r2SCAN meta-GGA gives ScNi2Al (space group Fm-3m) an Eliashberg coupling constant λ of 0.30, a percentage of the electron-phonon coupling constant λ from the three lowest branches of 61 %, a SC transition temperature (Tc) of 0.00 K, a superconducting critical temperature Tc (anisotropic calculation) of 0.00 K, a phonon-enhanced Sommerfeld coefficient of 6.6 mJ/(K² mol of formula units) and a N(EF) for both spins of 0.54 per eV per atom.

r²SCAN+rVV10 predicts that the CaAl2Si2-type BaCd2As2 (10-12) surface (space group P-3m1) (outermost layer As, subsurface Cd) has an isotropic surface stress f (tensile positive) of 0.1 N/m.

r²SCAN+rVV10 gives C26H18Br2N2Ni (space group P-1) an electron effective mass m* of 12.00 m₀.

r2SCAN meta-GGA predicts that tetragonal CaYRu2Si2 (space group P4mm) has a Ca-site Vzz of -1.59 ×10²¹ V/m², a (Vxx − Vyy)/Vzz at the Ca site of 0.00, an abs(CQ) for Ca of 1.57 MHz, a highest zero-field quadrupole resonance frequency of the Ca nuclei of 0.336 MHz, an Y-site Vzz of -2.02 ×10²¹ V/m² and a (Vxx − Vyy)/Vzz at the Y site of 0.00.

r2SCAN meta-GGA gives tetragonal CeFe2Ge2 (space group I4/mmm) a reflectance at 450 nm of 43 %, a reflectance at 550 nm of 49 %, a reflectance at 633 nm of 52 % and a reflectance at 650 nm of 53 %.

r2SCAN meta-GGA predicts that the cubic TaW (110) surface (space group Fd-3m) has a surface energy σ of 3.01 J/m2.

r²SCAN+SOC predicts that MgHfSn2 (space group R-3m) (remark: doubtful: it includes the strain energy of another functional's geometry) has a formation enthalpy of -0.15 eV atom⁻¹.

r2SCAN meta-GGA predicts that the orthorhombic CuAl2PN4 (120) surface (space group Pmn21) has a surface energy σ of 2.03 J/m2.

r²SCAN+rVV10 predicts that tetragonal AgXeF9 (space group I4/m) has an Ag-site Vzz of -21.7 ×10²¹ V/m², a (Vxx − Vyy)/Vzz at the Ag site of 0.13, a Xe-site Vzz of -50.4 ×10²¹ V/m², a (Vxx − Vyy)/Vzz at the Xe site of 0.00, an abs(CQ) for Xe of 139 MHz and a highest zero-field quadrupole resonance frequency of the Xe nuclei of 69.4 MHz.

r2SCAN meta-GGA predicts that tetragonal Ca2IrN2 (space group I4/mmm) has a DOS at EF with SOC of 0.40 per eV per atom and a cohesive energy including spin-orbit coupling of 4.84 eV atom⁻¹.

r2SCAN meta-GGA gives tetragonal CuMg2InS4 (space group I-42m) (remark: signs depend on the cell's orientation) a frequency-doubling coefficient d14 of -4.96 pm/V.

r2SCAN meta-GGA predicts that orthorhombic HfZr2Ir2PdAl3 (space group Amm2) has a reflectance at 450 nm of 53 %, a reflectance at 550 nm of 55 %, a reflectance at 633 nm of 55 % and a reflectance at 650 nm of 55 %.

r²SCAN+rVV10 with HSE06 band edges gives the InSbS3(001) [Pnma]/SnS2(0001) [P-3m1] heterointerface an Ev(InSbS3) - Ev(SnS2) of 0.721 eV and an Ec(InSbS3) - Ec(SnS2) of 0.590 eV.

HSE06 hybrid DFT gives rhombohedral LiMg2NpO6 (space group R3) a calculated smallest direct band-gap energy Eg,dir of 3.05 eV, a calculated energy gap including spin-orbit interaction of 2.74 eV and a calculated direct band gap with SOC of 2.76 eV.

r2SCAN meta-GGA gives tetragonal Y2Pd3CuSn4 (space group P-4m2) a plasma energy of 5.14 eV, a Fermi-surface rms average of vF of 7.43 ×10⁵ m/s, a ρ0 × λ of 14.2 ×10⁻¹⁶ Ω m², a minimum plasma energy ħω_p of 4.76 eV, a maximum Drude plasma frequency of 5.32 eV and a ρλ product along the best axis of 13.1 ×10⁻¹⁶ Ω m².

r2SCAN meta-GGA predicts that neutral antisite Na on the K sublattice (next to 4 As, 4 K and 3 Na) in trigonal RbK3Na2As2 (space group P3m1) (32-atom supercell, referenced to the pure elements) has a formation enthalpy of 0.11 eV.